Simulation summary

DFT (PBE) run on AlB2N2P (I-4m2), under biaxial strain of +2.4% in the (001) plane, other dimensions fixed finished: directionally averaged hole effective mass (harmonic mean) = 0.417 m0, energy relative to the unstrained structure = 15.27 meV per atom, average in-plane stress (tensile positive) = 10.56 GPa
r²SCAN+U run on BaPaUO6 (P4_2/mmc) finished: ΔEf = -3.7 eV atom⁻¹
vdW-DF3-opt2 run on indium monoselenide (I-42d) finished: cell volume per atom = 30 Å3/atom
r2SCAN meta-GGA run on C49 hafnium digermanide, under biaxial strain of -1% in the (001) plane finished: electronic DOS in a window of about ±0.2 eV centered on the Fermi energy = 0.256 states/eV per atom, energy relative to the unstrained structure = 2.640 meV per atom, average in-plane stress (tensile positive) = -2.323 GPa
r2SCAN meta-GGA run on CaY2Pd (Pnma) finished: ΔEf = -0.4 eV atom⁻¹
r²SCAN+rVV10 run on CsLiMnSe2 (I-4m2) finished: ΔEf = -1.3 eV atom⁻¹
r²SCAN, for the best-conducting or the mean polarisation run on Sc4Zr4Pt7Cu (P-43m) (remark: above a zero of ε1 at 2.60 eV that is too damped to count) finished: lowest plasmon energy for the most conductive or the average polarisation = 12.83 eV
VASP (PBEsol with hybrid band edges) run on GaAs, doped with 10^19.12 cm⁻³ Be, grown at 1000 °C with anion share 0.38 finished: log₁₀ of the hole density in cm⁻³ = 19.12, log10 of the number of compensating elementary charges per cm³ = 15.6, log₁₀ solid solubility (cm⁻³) = 20.19, supersaturation expressed as a chemical potential difference = -0.536 eV
PBE+D3(BJ) run on HfVSe4 (P2/m), sheet, 2 layers finished: energy of cleavage = 0.5 J/m^2
PBEsol+DMFT at 600 K run on 2H-barium manganite (P6_3/mmc), double counting: following, kelvin: 600 finished: magnetic-ion PDOS normalized to the total DOS at the poorer DMFT gap edge (0 when the gap is absent or determined by a wide band) = 65 %
r2SCAN meta-GGA run on KSrTaO4 (I4mm) finished: D_calc = 6.00 g/cm3, E_coh = 6.12 eV atom⁻¹
DFT (PBE) run on Na2Al2Sb2O7 (P321) finished: cell volume per atom = 16 Å3/atom